r2SCAN+rVV10 gives the 121Sb Mössbauer spectrum of Sn4Bi2Sb (R-3m) a chemical isomer shift of antimony with respect to InSb of -0.87 mm/s and a quadrupolar coupling constant at the Sb nucleus of -0.13 mm/s.